Calculated properties

Compound & Symmetry & Functional & ε_2^inter(3 eV) & ε_2^inter(5 eV) \\
\hline
hexagonal BaIr₄Ga₆ & No. 187 & DFT (r2SCAN) & 11 & 8.1 \\